At the phonons at Γ and the response to a field (r2SCAN+rVV10) level, Sr3SnI2 (space group Fddd) shows a static permittivity, as AMSET was given it of 14.0 and a polar phonon's effective energy of 15 meV.
At the phonons at Γ and the response to a field (r2SCAN) level, Na2GaAlSn4 (space group P2_1) (temperature: 900, bands: hse06, carriers: electrons, doping: 19) shows a static permittivity, as AMSET was given it of 23.9 and a polar phonon's effective energy of 13 meV.
At the phonons at Γ and the response to a field (r2SCAN) level, hexagonal YGaO3 (space group P6_3cm) shows a static permittivity, as AMSET was given it of 12.4 and a polar phonon's effective energy of 73 meV.
According to phonons at Γ and the response to a field (r2SCAN+rVV10), Nb2Co2InBi (space group I-42d) (temperature: 900, bands: hse06, carriers: electrons, doping: 19) has a static permittivity, as AMSET was given it of 35.7 and a polar phonon's effective energy of 37 meV.